DFT (r2SCAN) gives Th3P4 (space group I-43d, No. 220) an isochoric heat capacity (50 K) of 48.3 J/(mol K), an isochoric heat capacity (100 K) of 102.9 J/(mol K), an isochoric heat capacity (200 K) of 149.1 J/(mol K), an isochoric heat capacity (298 K) of 162.4 J/(mol K), an isochoric heat capacity (600 K) of 171.5 J/(mol K) and an isochoric heat capacity (1000 K) of 173.6 J/(mol K).
r2SCAN+U predicts that NiBiSr2O6 (space group I4/m, No. 87) has an isochoric heat capacity (50 K) of 40 J/(mol K), an isochoric heat capacity (100 K) of 103 J/(mol K), an isochoric heat capacity (200 K) of 176 J/(mol K), an isochoric heat capacity (298 K) of 208 J/(mol K), an isochoric heat capacity (600 K) of 237 J/(mol K) and an isochoric heat capacity (1000 K) of 245 J/(mol K).
DFT (r2SCAN) predicts that Ba2Mg3H10 (space group C2/m) has an isochoric heat capacity (50 K) of 40 J/(mol K), an isochoric heat capacity (100 K) of 81 J/(mol K), an isochoric heat capacity (200 K) of 136 J/(mol K), an isochoric heat capacity (298 K) of 189 J/(mol K), an isochoric heat capacity (600 K) of 292 J/(mol K) and an isochoric heat capacity (1000 K) of 339 J/(mol K).
Measurements on Cu2GeS3 (high-temperature, F-43m) find a heat capacity of 151 J/(mol K) (300 K). DFT (r2SCAN) predicts that Cu2GeS3 (space group Cmc2_1, No. 36) has an isochoric heat capacity (50 K) of 38.4 J/(mol K), an isochoric heat capacity (100 K) of 79.8 J/(mol K), an isochoric heat capacity (200 K) of 121.2 J/(mol K), an isochoric heat capacity (298 K) of 135.6 J/(mol K), an isochoric heat capacity (600 K) of 145.8 J/(mol K) and an isochoric heat capacity (1000 K) of 148.2 J/(mol K).